Simulation summary

At the SevenNet-l3i5 (machine-learned potential) level, rhombohedral GaAl3PAs3 (R3m) shows a cell volume V (hexagonal axes, 24 atoms) of 547.3 Å³ and a volume per atom of 22.80 Å³. According to Stillinger-Weber (force field), monoclinic Cd2Zn3SeSTe3 (Cm) has a volume of the conventional unit cell of 548.6 Å³ and a number of atoms in the cell of 20. According to HSE, monoclinic Ba2Sr2SnTe5 (C2) has a unit cell volume of 789.4 Å³ and a number of formula units Z of 2. According to r²SCAN, orthorhombic Cs2LaI3Br2 (Cmcm) has a unit cell volume of 1385 Å³ and a number of formula units Z of 4. According to PET-OMAD-S+D3(BJ) (machine-learned potential), cubic BaSrZr2O6 (Fm-3m) has a cell volume V of 563.9 Å³ and a number of formula units Z of 4. According to DFT-LDA, Cu2CdI4 (I-42m) has a volume of the unit cell of 417.7 Å³, a number of atoms in the cell of 14 and a volume per atom of 29.83 Å³. According to GGA-PBE, B1 KI has a volume of the unit cell of 371.3 Å³, a number of formula units Z of 4 and a volume per atom of 46.41 Å³. According to r²SCAN, hexagonal U3Co13B2 (P6/mmm) has a unit cell volume of 223.7 Å³ and a number of atoms in the cell of 18. According to r²SCAN, trigonal IrCu3H6 (P-31c) has a conventional cell volume of 197.0 Å³, a number of formula units Z of 2 and a volume per atom of 9.850 Å³. According to SevenNet-l3i5 (machine-learned potential), AlGaSnO5 (P2/m) has a volume of the conventional unit cell of 374.3 Å³ and a number of atoms in the cell of 32. According to r²SCAN+rVV10, orthorhombic Rb2PtAs2 (Cmcm) has a cell volume of 598.0 Å³ and a number of atoms in the cell of 20. According to r²SCAN, DyTi2Ga4 (I4/mmm) has a volume of the unit cell (Z = 2) of 246.5 Å³.